Simulation summary

Calculations on ordered MoSe0.5S1.5 [P3m1] with TASK yield a calculated excess of the least direct gap over the band gap in TASK of 0.50 eV.